| Formula | Symmetry | Theory | Remark | Result |
|---|---|---|---|---|
| CsUHfTe5 | Pmma, #51 | PBEsol+SOC | another spin order may be lower | net magnetic moment 1.43 μB per formula unit |
| Ni2MnSe3 | P6_3/mmc, #194 | r2SCAN+rVV10 | - | total spin moment 0.00 μB/formula unit |
| LiFe2O2(BO3) | Pbam, #55 | r2SCAN+U | - | total spin moment per formula unit 0.00 μB |
| Sm2O2S | P-3m1, #164 | PBEsol | other calculations of this phase find no net moment | total magnetic moment 10.0 μB per formula unit |
| K2CdSnTe2Se2 | Fmm2, #42 | HSE06 | - | magnetic moment per formula unit 0.00 μB |
| PtCu2P2 | Pca2_1, #29 | r2SCAN+rVV10 | - | net moment m per formula unit 0.00 Bohr magnetons |
| Nb2V5Cu3 | Amm2 | r2SCAN | - | magnetic moment per formula unit 0.36 μB |
| NbO(AsO4) | C2, #5 | r2SCAN+D4 | - | magnetic moment 0.00 μB per formula unit |
| Ga7AlSb8 | F-43m, #216 | r2SCAN | - | total magnetization 0.00 μB per formula unit |
| BaPd(CO3)2 | R-3, #148 | r2SCAN | the magnetic order is undecided | total magnetization 2.0 μB per formula unit |
| La6IrIn2 | P-62m, #189 | PBEsol | - | magnetic moment per formula unit 0.00 μB |
| CaCu2 | Imma, #74 | r2SCAN | - | magnetic moment 0.00 μB per formula unit |